Calculations on a (001)-oriented Ra3Er2O5I2 surface (I4/mmm) with HSE06, with the vacuum from r²SCAN (remark: 4f levels left out) yield a surface ionisation energy by HSE06 at the most stable face of 7.11 eV and a surface electron affinity by HSE06 of 2.05 eV.